Calculations on cubic Ga3BAs4 in P-43m with PBE yield a volume of the unit cell of 169.2 Å³, a number of atoms in the cell of 8 and a volume per atom of 21.15 Å³. Calculations on cubic PdAg3 in Pm-3m with PBEsol yield a volume of the unit cell (Z = 1) of 64.21 Å³. With rigid-ion Morse (force field), we obtain for monoclinic GeZrO4 in P2_1/c a volume of the unit cell (Z = 2) of 132.2 Å³. Calculations on rhombohedral Au6BaGe in R-3m with r2SCAN yield a volume of the unit cell (hexagonal axes) of 546.2 Å³ and a number of atoms in the cell of 24.